Calculations on orthorhombic Ca2SnO4(111) covered by cubic TaN(100) with r²SCAN+rVV10 yield a d_min (film–substrate) of 1.92 angstrom and an interface dipole barrier of 0.87 eV.
Calculations on TaVFe4 (No. 216) with r²SCAN with spin–orbit coupling yield a spin-only saturation magnetization μ₀M_s of 0.85 T.
Calculations on InSbO2 (No. 194) with r²SCAN (remark: without LO-TO splitting) yield a maximum zone-center phonon frequency (no LO-TO splitting) of 526 cm⁻¹.
With r²SCAN, we obtain for NaOsO3 (Pnma) an average volume per atom of 11 Å³/atom.
Calculations on PtCu (No. 99) with r²SCAN yield a D(E) averaged from about 0.2 eV below to about 0.2 eV above EF of 0.784 states/eV per atom, a ħω_p (directional average) of 6.499 eV, a ħω_p,ab of 7.115 eV, a c-axis Drude plasma frequency of 5.048 eV, a direction-averaged ρλ of 7.898 10⁻¹⁶ Ω m² and a ρλ figure of merit for basal-plane transport of 6.518 10⁻¹⁶ Ω m².
With r²SCAN+U, we obtain for Y2CoPdO6 (No. 14) (absolute temperature 600 K) a 50% quantile of the κL-weighted phonon frequency distribution of 67 cm⁻¹ and a 90% quantile of the κL-weighted phonon frequency distribution of 233 cm⁻¹.
Calculations on Ca3Ga2O6 (No. 139) (uniaxially strained by -1% along [100]) with SCAN yield an average volume per atom of 12 Å³/atom.
With r²SCAN with HSE06 band edges, we obtain for substitutional Y on the Ca site (YCa) in tuite (Ca3(PO4)2) (3a site, fractional coordinates 0, 0, 0, growth limit where the defect forms most readily) (remark: further charges may be stable) a formation energy (EF = Eg/2) of 0.06 eV.
Calculations on cubic Cs2KMnF6 with HSE06 (remark: in the listed cell's axes, as a mean over any domains of the calculated I4/mmm structure) yield a single-crystal elastic constant C11 of 62.7 GPa, a single-crystal elastic constant C12 of 19.5 GPa, a single-crystal elastic constant C13 of 19.5 GPa, a single-crystal elastic constant C33 of 62.7 GPa, a single-crystal elastic constant C44 of 14.3 GPa and a single-crystal elastic constant C66 of 14.3 GPa.
With r²SCAN+rVV10, we obtain for RbIn2NpBr6 (R3) an E_form of -1.4 eV atom⁻¹.
With r²SCAN, we obtain for L12 TaRh3 (No. 221) a L* of 83, a CIELAB red-green coordinate a* of 0.00, a CIE b* of 2 and a CIELAB chroma C* of 2.
Calculations on HfAg2Zn3 (No. 123) with r²SCAN yield an avg. Bader charge (Hf) of 0.98 e, an avg. Bader charge (Ag) of -0.31 e and an avg. Bader charge (Zn) of -0.12 e.
With r²SCAN with spin–orbit coupling, we obtain for WCrNiIr (No. 47) an orbital moment of Ni for a-axis magnetisation of 0.024 μ_B.
With HSE06, we obtain for Tl3NpSb2Se6 (No. 12) a calculated bandgap of 0.9 eV.
Calculations on CeTiO3Br (No. 12) with r²SCAN+U yield a calculated bandgap of 1.0 eV.
Calculations on Nb3Mo3Al2 (No. 155) with PBEsol (remark: doubtful) yield an electron-phonon resistivity at 300 K of 103 micro-ohm cm.
With PBEsol, we obtain for the (101) surface of BaIr2Sn2 (I4/mmm) (4.2 Å film) a surface formation energy of 1.0 J/m2.
Calculations on MgCdB4 (No. 8) with BLYP (remark: doubtful: it includes the strain energy of another functional's geometry) yield an E_form of 0.2 eV atom⁻¹.
Calculations on NaSrSn2 (No. 63) with r²SCAN yield an average volume per atom of 32 Å³/atom.
Calculations on Sr2SnTeSe5 (No. 36) with r²SCAN+rVV10 yield a principal EFG component Vzz at the Sn site of -7.84 ×10²¹ V/m², an electric field gradient asymmetry η at the tin nucleus of 0.76, a principal EFG component Vzz at the Te site of -63.0 ×10²¹ V/m² and an electric field gradient asymmetry η at the tellurium nucleus of 0.05.
With r²SCAN, we obtain for the (10-11) surface of Zr2VFe3 (No. 166) (terminated by half a plane of Fe, with Zr beneath) a surface formation energy of 2.5 J/m2.
With r²SCAN, we obtain for M23C6-type Mo2Cr21C6 a d ln μ/d ln V of the magnetic moment μ of 9.75 and a bulk modulus under hydrostatic loading of 87.0 GPa.
Calculations on Rb4AuI2Br (No. 10) with r²SCAN+rVV10 yield an energy offset between the first and second valence bands of 0.30 eV.
With r²SCAN+rVV10, we obtain for orthorhombic NaAlF4(010) covered by SiO2(110) (I-42d) a d_min (film–substrate) of 1.60 angstrom.